LaOs2Cu2C (P4/mmm) by HSE06 → D(E) averaged from about 0.4 eV below to about 0.4 eV above EF 0.512 states/eV per atom